1. hexagonal CdS (112̄0) with a trigonal SiO₂ (011̄1) overlayer: r2SCAN+rVV10 shortest interatomic distance across the interface 2.06 Å
2. tetragonal Cu₂ZnGeSe₄ (001) with a cubic C (100) overlayer: r2SCAN+rVV10 shortest interatomic distance across the interface 1.91 Å
3. TiSi₂ (001) [Fddd] with a cubic PdSb₂ (111) overlayer: r2SCAN+rVV10 shortest interatomic distance across the interface 2.32 Å
4. cubic AlSb (110) with a monoclinic MoO₂ (101̄) overlayer: r2SCAN+rVV10 shortest interatomic distance across the interface 1.73 Å, interfacial dipole energy 0.309 eV
5. SiC (100) [F4̄3m] with an orthorhombic LaAsTe (101) overlayer: r2SCAN+rVV10 shortest interatomic distance across the interface 2.09 Å
6. I41md TaP(101) on I41/amd TiO2(101): r2SCAN+rVV10 shortest interatomic distance across the interface 1.65 Å, interfacial dipole energy -0.56 eV
7. I41/amd Sn(110) on R3m MoS2(0001): r2SCAN+rVV10 shortest interatomic distance across the interface 3.24 Å, interfacial dipole energy -0.41 eV
8. cubic Lu₂O₃ (110) with a cubic TiRe (110) overlayer: r2SCAN+rVV10 shortest interatomic distance across the interface 2.00 Å, interfacial dipole energy 3.26 eV
9. trigonal TiS₂ (0001) with a cubic Ta (111) overlayer: r2SCAN+rVV10 shortest interatomic distance across the interface 2.36 Å, interfacial dipole energy -2.12 eV
10. orthorhombic LaFeO₃ (110) with an orthorhombic Si₂N₂O (100) overlayer: r2SCAN+rVV10 shortest interatomic distance across the interface 1.62 Å
11. tetragonal AgLaOS (001) with a hexagonal V₂AlC (0001) overlayer: r2SCAN+rVV10 shortest interatomic distance across the interface 2.56 Å
12. hexagonal MoTe₂ (0001) with a monoclinic Pt₃Si (110) overlayer: r2SCAN+rVV10 shortest interatomic distance across the interface 2.69 Å, interfacial dipole energy 1.15 eV
13. hexagonal BN (0001) with a tetragonal Ni₃P (110) overlayer: r2SCAN+rVV10 shortest interatomic distance across the interface 2.96 Å, interfacial dipole energy 0.84 eV
14. orthorhombic Cu₂CdGeS₄ (010) with a cubic La (111) overlayer: r2SCAN+rVV10 shortest interatomic distance across the interface 2.73 Å, interfacial dipole energy -1.21 eV
15. cubic BeSe (100) with a hexagonal YB₂ (101̄1) overlayer: r2SCAN+rVV10 shortest interatomic distance across the interface 1.83 Å, interfacial dipole energy -1.18 eV
16. tetragonal CaCrO₄ (110) with a tetragonal W₅Si₃ (100) overlayer: r2SCAN+rVV10 shortest interatomic distance across the interface 1.95 Å, interfacial dipole energy -1.04 eV
17. cubic ZrCoBi (110) with a monoclinic Cu₆Sn₅ (001) overlayer: r2SCAN+rVV10 shortest interatomic distance across the interface 2.57 Å, interfacial dipole energy 0.74 eV
18. cubic AlAs (110) with an orthorhombic WP₂ (111) overlayer: r2SCAN+rVV10 shortest interatomic distance across the interface 2.47 Å, interfacial dipole energy -0.16 eV
19. tetragonal AlInP₂ (001) [zincblende (100)] with a tetragonal ZnSnAs₂ (100) overlayer, lattice match 4: r2SCAN+rVV10 shortest interatomic distance across the interface 2.32 Å
20. cubic GaP (110) with a cubic CoSi₂ (110) overlayer: r2SCAN+rVV10 shortest interatomic distance across the interface 2.27 Å, interfacial dipole energy 0.28 eV
21. monoclinic SrBiO₃ (010) with a cubic Al (110) overlayer: r2SCAN+rVV10 shortest interatomic distance across the interface 1.74 Å, interfacial dipole energy 0.16 eV
22. Im-3m Ta(100) on Pmc21 InGaN2(010) [wurtzite (10-10)]: r2SCAN+rVV10 shortest interatomic distance across the interface 2.09 Å, interfacial dipole energy -0.545 eV
23. tetragonal InGaSb₂ (001) [zincblende (100)] with a cubic CdSe (100) overlayer, lattice match 4: r2SCAN+rVV10 shortest interatomic distance across the interface 2.71 Å
24. tetragonal MgAs₄ (101) with a cubic TbZn (110) overlayer: r2SCAN+rVV10 shortest interatomic distance across the interface 2.48 Å, interfacial dipole energy -0.450 eV
25. orthorhombic Cd₂GeAs₄ (100) with a hexagonal YB₂ (101̄0) overlayer: r2SCAN+rVV10 shortest interatomic distance across the interface 2.05 Å, interfacial dipole energy 0.739 eV
26. C2/m CoGe(001) on P21/c Ca3WO6(001): r2SCAN+rVV10 shortest interatomic distance across the interface 1.79 Å
27. cubic LiGa (100) with a tetragonal NbP (001) overlayer: r2SCAN+rVV10 shortest interatomic distance across the interface 2.44 Å
28. tetragonal KAlF₄ (001) with a tetragonal Ta₂Si (101) overlayer: r2SCAN+rVV10 shortest interatomic distance across the interface 2.00 Å, interfacial dipole energy 4.30 eV
29. SiC (110) [F4̄3m] with a cubic YMg (110) overlayer: r2SCAN+rVV10 shortest interatomic distance across the interface 2.23 Å, interfacial dipole energy -1.42 eV
30. Fm-3m PtSn2(111) on Cmc21 Ca3Ti2O7(100): r2SCAN+rVV10 shortest interatomic distance across the interface 2.21 Å, interfacial dipole energy 2.44 eV
31. tetragonal CdZnTe₂ (100) [zincblende (110)] with a cubic YB₁₂ (110) overlayer: r2SCAN+rVV10 shortest interatomic distance across the interface 2.28 Å, interfacial dipole energy -1.17 eV
32. tetragonal ZnGeAs₂ (100) with a tetragonal Ga₂AsP (001) [zincblende (100)] overlayer, lattice match 3: r2SCAN+rVV10 shortest interatomic distance across the interface 2.40 Å